First-principles data

crystal & symmetry & theory & result \\
\hline
Li6NClF2 & C2/m, no. 12 & r²SCAN & NN Li–F separation 1.85 angstrom; NN Li–N separation 1.91 angstrom; NN Li–Cl separation 2.44 angstrom \\
Sr3Ag4In2 & C2/m, no. 12 & r²SCAN & NN Ag–In separation 2.82 angstrom; NN Sr–Ag separation 3.25 angstrom \\
Ti5CuZn4 & Pmma, no. 51 & r²SCAN & NN Ti–Cu separation 2.65 angstrom; NN Ti–Zn separation 2.73 angstrom \\
CaAg2Sn2 & I4/mmm, no. 139 & r²SCAN & distance between nearest tin atoms 2.76 angstrom; NN Ag–Sn separation 2.77 angstrom; NN Ca–Sn separation 3.49 angstrom \\
Mg2Ag3Al & Cmmm, no. 65 & r²SCAN & NN Ag–Al separation 2.75 angstrom; NN Mg–Ag separation 2.79 angstrom \\
C16H20N6O8Zn & P-1, no. 2 & r2SCAN+rVV10 & NN O–H separation 0.97 angstrom; NN N–H separation 1.04 angstrom; NN C–H separation 1.08 angstrom; NN C–O separation 1.26 angstrom; NN C–N separation 1.32 angstrom; distance between nearest carbon atoms 1.37 angstrom \\
ZrTiRh & P4/nmm, no. 129 & r²SCAN & NN Ti–Rh separation 2.68 angstrom; NN Zr–Rh separation 2.86 angstrom \\
La2MgAg2 & P4/mbm & r²SCAN & distance between nearest silver atoms 2.93 angstrom; NN La–Ag separation 3.11 angstrom; NN Mg–Ag separation 3.26 angstrom \\
La2Pd17 & R-3m, no. 166 & r²SCAN & distance between nearest palladium atoms 2.63 angstrom; NN La–Pd separation 3.13 angstrom \\
Fe2C2N3H3F5 & C2/c & r²SCAN & NN N–H separation 1.02 angstrom; NN C–H separation 1.08 angstrom; NN C–N separation 1.31 angstrom; NN H–F separation 1.75 angstrom; NN Fe–F separation 1.95 angstrom \\
C17H13NO3 & P-1, no. 2 & r2SCAN+rVV10 & NN C–H separation 1.08 angstrom; NN C–O separation 1.23 angstrom; distance between nearest carbon atoms 1.35 angstrom; NN C–N separation 1.36 angstrom \\
ordered LiInTe0.5S1.5 & C2, no. 5 & r2SCAN+rVV10 & NN Li–S separation 2.43 angstrom; NN In–S separation 2.48 angstrom; NN Li–Te separation 2.72 angstrom \\
BaGa2SnS6 & C2/c & r2SCAN+rVV10 & NN Ga–S separation 2.23 angstrom; NN Sn–S separation 2.52 angstrom; NN Ba–S separation 3.14 angstrom \\
Ca2CoNb2O8 & C2/c, no. 15 & r2SCAN+U & NN Nb–O separation 1.85 angstrom; NN Co–O separation 2.09 angstrom; NN Ca–O separation 2.21 angstrom \\
V6MnFe & Pm-3 & r²SCAN & distance between nearest vanadium atoms 2.33 angstrom; NN V–Fe separation 2.62 angstrom; NN V–Mn separation 2.62 angstrom \\
ordered W0.75Mo0.25Se2 & P-6m2, no. 187 & r2SCAN+rVV10 & NN Mo–Se separation 2.53 angstrom; NN W–Se separation 2.53 angstrom \\
Ba2TiAs3 & Cmcm, no. 63 & r2SCAN+rVV10 & NN Ti–As separation 2.42 angstrom; NN Ba–As separation 3.31 angstrom \\
La2Ni4Sb3P & P-4m2 & r²SCAN & NN Ni–P separation 2.45 angstrom; NN Ni–Sb separation 2.45 angstrom; NN La–Sb separation 3.27 angstrom \\
Y2CuGa2Ge & P-6m2, no. 187 & r²SCAN & NN Cu–Ge separation 2.39 angstrom; distance between nearest gallium atoms 2.39 angstrom; NN Y–Ge separation 3.08 angstrom \\
Nb3Mn8Ga & P3m1, no. 156 & r²SCAN & distance between nearest manganese atoms 2.42 angstrom; distance between nearest niobium atoms 2.82 angstrom; NN Mn–Ga separation 2.84 angstrom; NN Nb–Mn separation 2.87 angstrom \\
La2Ge3 & P-1, no. 2 & r²SCAN & distance between nearest germanium atoms 2.52 angstrom; NN La–Ge separation 3.02 angstrom \\
TlCoUSe3 & Cmcm & r2SCAN+rVV10 & NN Co–Se separation 2.40 angstrom; NN U–Se separation 2.81 angstrom; NN Tl–Se separation 3.31 angstrom \\
Rb2AgCl3F & Immm, no. 71 & r2SCAN+rVV10 & NN Ag–F separation 2.24 angstrom; NN Ag–Cl separation 2.47 angstrom; NN Rb–Cl separation 3.21 angstrom \\
MnNi2AgN & P4/mmm, no. 123 & r²SCAN & NN Ni–N separation 1.92 angstrom; NN Mn–N separation 1.95 angstrom; NN Mn–Ag separation 2.72 angstrom \\
MnGaGe & I4/mmm, no. 139 & r²SCAN & NN Ga–Ge separation 2.49 angstrom; NN Mn–Ge separation 2.62 angstrom \\
CrMn2FeN & P4/mmm, no. 123 & r²SCAN & NN Cr–N separation 1.93 angstrom; NN Mn–N separation 1.97 angstrom; NN Mn–Fe separation 2.76 angstrom \\
Sc3As2 & Pnma, no. 62 & r²SCAN & NN Sc–As separation 2.68 angstrom \\
LaPu2N4 & Cmc21, no. 36 & r²SCAN & NN Pu–N separation 2.02 angstrom; NN La–N separation 2.50 angstrom \\
Rh3Cu7 & C2/m & r²SCAN & NN Rh–Cu separation 2.55 angstrom; distance between nearest copper atoms 2.56 angstrom \\
ScGa(BO3)2 & R-3 & r²SCAN & NN B–O separation 1.38 angstrom; NN Ga–O separation 1.99 angstrom; NN Sc–O separation 2.13 angstrom \\
YVCo2Sb2 & Pmn21 & r²SCAN & NN V–Co separation 2.18 angstrom; NN Co–Sb separation 2.46 angstrom; NN Y–Co separation 2.74 angstrom \\
chalcopyrite zinc tin diarsenide & I-42d, no. 122 & r2SCAN+rVV10 & NN Zn–As separation 2.45 angstrom; NN Sn–As separation 2.61 angstrom \\